ordered Mg$_{0.5}$Zn$_{0.5}$Se in P$\bar{4}$m2
functional: r2SCAN+rVV10
volume of the unit cell (4 atoms): 96.76 Å³

Ti$_2$VSiP$_5$ in C2/m
functional: r2SCAN+rVV10
cell volume V: 547.2 Å³
number of formula units Z: 4

Rb$_3$Dy$_2$TmTe$_6$ in C2/m
functional: r2SCAN+rVV10
unit cell volume: 871.4 Å³
number of formula units Z: 2

Mn$_2$Li$_5$Ga in Pbam
functional: PBEsol
unit cell volume (16 atoms): 244.9 Å³

LiPF6 in R-3
functional: r2SCAN
volume of the unit cell (hexagonal axes, Z = 3): 256.3 Å³

Nb$_2$Mn$_3$Al in P6$_3$/mmc
functional: r2SCAN
volume of the unit cell: 177.7 Å³
number of formula units Z: 2
volume per atom: 14.81 Å³

SrCaMo$_2$O$_8$ in I$\bar{4}$
functional: PET-OMAD-S (machine-learned potential)
unit cell volume: 325.3 Å³
number of formula units Z: 2

AlNiCu$_4$ in P4/mmm
functional: SevenNet-l3i5 (machine-learned potential)
volume of the conventional unit cell (Z = 1): 72.59 Å³
volume per atom: 12.10 Å³

bismuth-IV
functional: GAM
volume of the conventional unit cell: 536.8 Å³
number of atoms in the cell: 16
volume per atom: 33.55 Å³

LiSi$_{11}$BO$_{24}$ in C2
functional: r2SCAN
cell volume (Z = 2): 892.4 Å³

LiBiOSe in P4/nmm
functional: PBEsol
unit-cell volume (Z = 2): 139.2 Å³
volume per atom: 17.40 Å³

CaAl$_2$TiO$_6$ in R32
functional: MACE-MPA-0 (machine-learned potential)
volume of the conventional unit cell (hexagonal axes): 297.5 Å³
number of atoms in the cell: 30

Sc$_2$Pt$_3$Si$_2$ in Pbam
functional: r2SCAN
cell volume: 224.4 Å³
number of formula units Z: 2

cubic double perovskite Sr2MnWO6 in Fm-3m
functional: PET-OMat-S (machine-learned potential)
unit cell volume (Z = 4): 543.0 Å³
volume per atom: 13.57 Å³

WS$_7$F$_{48}$ in Im$\bar{3}$m
functional: r2SCAN+rVV10
conventional cell volume: 1581 Å³
number of formula units Z: 2

CuGaGe$_2$N$_4$ in Pc
functional: r2SCAN
volume of the unit cell: 178.7 Å³
number of formula units Z: 2

SrCaHgGe in I$\bar{4}$m2
functional: SCAN
unit cell volume: 217.2 Å³
number of formula units Z: 2
volume per atom: 27.15 Å³

ordered GaAlTe$_{2.5}$Se$_{0.5}$ in P1
functional: r2SCAN
conventional cell volume (10 atoms): 310.1 Å³

Al$_{3}$GaInN$_{5}$ in R3m, rhombohedral
functional: r2SCAN
conventional cell volume (hexagonal axes): 347.8 Å³
number of formula units Z: 3

CoNi$_3$GaGe$_3$ in R3
functional: r2SCAN
volume of the conventional unit cell (hexagonal axes, Z = 3): 296.2 Å³

HfSi$_3$O$_8$ in C222
functional: PBEsol
conventional cell volume: 237.2 Å³
number of atoms in the cell: 24

LuInO$_3$ in P6$_3$cm
functional: r2SCAN
volume of the unit cell: 405.9 Å³
number of atoms in the cell: 30

Ti$_2$Fe$_2$RhIrGa$_2$ in P$\bar{4}$m2
functional: r2SCAN
conventional cell volume (8 atoms): 105.2 Å³
volume per atom: 13.15 Å³

SrAs$_2$O$_6$ in P$\bar{3}$1m
functional: rev-vdW-DF2
conventional cell volume: 113.9 Å³
number of atoms in the cell: 9

MgIrLi$_2$ in P4/mmm
functional: optB86b-vdW
unit cell volume (4 atoms): 59.40 Å³
volume per atom: 14.85 Å³

PbCaSn$_2$O$_6$ in P4/mmm
functional: r2SCAN
cell volume: 132.4 Å³
number of atoms in the cell: 10

Na4OBr2 in I4/mmm
functional: LDA
unit cell volume (14 atoms): 280.3 Å³
volume per atom: 20.02 Å³

Li$_2$Ni$_5$CdSn$_2$ in R3m
functional: r2SCAN
unit-cell volume (hexagonal axes): 406.2 Å³
number of atoms in the cell: 30

ZrNb$_2$Ti$_3$Ge$_2$Si in Amm2
functional: MACE-MPA-0 (machine-learned potential)
cell volume: 300.4 Å³
number of atoms in the cell: 18

Co$_2$Ni$_2$BeSi$_3$ in Pn$\bar{3}$m
functional: r2SCAN
unit cell volume (Z = 2): 162.7 Å³

Ge$_8$S$_3$Se$_3$Te$_2$ in Cm
functional: rVV10
unit cell volume: 820.0 Å³
number of formula units Z: 2
volume per atom: 25.63 Å³

beta-magnesium chloride in P$\bar{3}$m1
functional: LDA
unit cell volume (Z = 1): 61.92 Å³